DFT results

Task: estimate the r2SCAN meta-GGA result for AgCu₅ (space group P2/m).
Answer: unit cell volume (6 atoms) 74.94 Å³

Task: estimate the r2SCAN+rVV10 result for rhombohedral perovskite lanthanum gallate.
Answer: unit cell volume (hexagonal axes) 350.4 Å³ and number of formula units Z 6

Q: What does DFT (PBEsol) give for IrRhNiAl3 (space group P4mm)?
A: The unit cell volume is 76.69 Å³ and the number of formula units Z is 1.

Q: What does DFT (PBEsol) give for Fe13Sn2Ge (space group P4/mmm)?
A: The unit cell volume is 193.4 Å³, the number of atoms in the cell is 16 and the volume per atom is 12.09 Å³.

Q: What does r2SCAN+D3(BJ) give for Nb₃Se₂ (space group Fmmm)?
A: The unit cell volume is 384.4 Å³ and the number of atoms in the cell is 20.

Q: What does r2SCAN+rVV10 give for stannite Cu₂HgGeTe₄?
A: The unit cell volume (16 atoms) is 450.7 Å³.

Task: estimate the DFT (PBEsol) result for Sr₂TiPbO₆ (space group P4/mmm).
Answer: unit cell volume (Z = 1) 133.7 Å³

Task: estimate the MACE-MPA-0+D3(BJ) (machine-learned potential) result for AlB₂N₃ (space group I4̄m2).
Answer: unit cell volume (12 atoms) 86.85 Å³ and volume per atom 7.237 Å³

Task: estimate the r2SCAN meta-GGA result for MnCoGe (space group Ima2).
Answer: unit cell volume (36 atoms) 466.2 Å³

Q: What does r2SCAN+rVV10 give for LuBr₃ (lutetium(III) bromide) (space group R3̄c)?
A: The unit cell volume (hexagonal axes, 24 atoms) is 738.7 Å³.

Task: estimate the DFT (PBE) result for ScNi₂Si₅ (space group Cmmm).
Answer: unit cell volume (Z = 4) 465.6 Å³

Task: estimate the PBE+D3(BJ) result for Hf₅S₉Se (space group P3m1).
Answer: unit cell volume 326.7 Å³ and number of formula units Z 1

Q: What does r2SCAN meta-GGA give for YAg6Al6 (space group Immm)?
A: The unit cell volume is 450.3 Å³ and the number of formula units Z is 2.

Q: What does HSE06 hybrid DFT give for Fe₃MoO₆ (space group Ia3̄)?
A: The unit cell volume (80 atoms) is 856.8 Å³.

Q: What does PBEsol+U give for CaZnSi (space group P6₃/mmc)?
A: The unit cell volume (Z = 2) is 122.3 Å³ and the volume per atom is 20.39 Å³.

Q: What does r2SCAN+rVV10 give for Sr₂ZnO₂IBr (space group I4mm)?
A: The unit cell volume (Z = 2) is 300.2 Å³.

Task: estimate the r2SCAN+rVV10 result for Lu₂O₂Se (lutetium oxyselenide) (space group P3̄m1).
Answer: unit cell volume 80.15 Å³ and number of atoms in the cell 5

Task: estimate the PET-MAD-S 1.6+D3(BJ) (machine-learned potential) result for C₁₀H₈Br₂Cl₂N₂Pd (space group P1̄).
Answer: unit cell volume 346.7 Å³ and number of atoms in the cell 25

Q: What does r2SCAN meta-GGA give for NiAu₂In₆ (space group P3̄m1)?
A: The unit cell volume (Z = 1) is 199.2 Å³.

Q: What does EAM (force field) give for Fe₂Co₂Ni (space group C2/m)?
A: The unit cell volume (10 atoms) is 112.4 Å³ and the volume per atom is 11.24 Å³.

Task: estimate the DFT (PBE) result for SnHfSiO6 (space group P2).
Answer: unit cell volume (9 atoms) 183.6 Å³

Q: What does r2SCAN+rVV10 give for ilmenite TiSnO₃?
A: The unit cell volume (hexagonal axes, 30 atoms) is 455.7 Å³.

Task: estimate the r2SCAN+rVV10 result for RbAuBr₅ (space group C2/c).
Answer: unit cell volume (28 atoms) 909.7 Å³

Task: estimate the r2SCAN meta-GGA result for TiNiRhCu (space group Pmmm).
Answer: unit cell volume (4 atoms) 50.40 Å³

Q: What does r2SCAN+rVV10 give for C₈H₉NO₂S (space group P1̄)?
A: The unit cell volume (Z = 2) is 394.0 Å³ and the volume per atom is 9.380 Å³.

Q: What does r2SCAN meta-GGA give for CaIr₂Ge₄ (space group Pnma)?
A: The unit cell volume is 481.6 Å³, the number of atoms in the cell is 28 and the volume per atom is 17.20 Å³.

Task: estimate the PET-OMat-S (machine-learned potential) result for Y₃Sc₂InN₆ (space group C2/m).
Answer: unit cell volume 323.0 Å³ and number of atoms in the cell 24

Q: What does r2SCAN+SOC give for Sn₂Ge₃Se₆ (space group C2)?
A: The unit cell volume is 560.1 Å³, the number of formula units Z is 2 and the volume per atom is 25.46 Å³.

Q: What does Stillinger-Weber (force field) give for HgZnSe₂ (space group P3m1)?
A: The unit cell volume is 101.1 Å³ and the number of formula units Z is 1.

Q: What does r2SCAN+rVV10 give for AsO₂ (arsenic dioxide) (space group P2₁)?
A: The unit cell volume (Z = 12) is 550.1 Å³.

Task: estimate the r2SCAN meta-GGA result for Sc₂ZrGa₃ (space group Cmmm).
Answer: unit cell volume (12 atoms) 224.5 Å³

Q: What does r2SCAN+rVV10 give for rocksalt lithium iodide?
A: The unit cell volume (Z = 4) is 212.2 Å³ and the volume per atom is 26.52 Å³.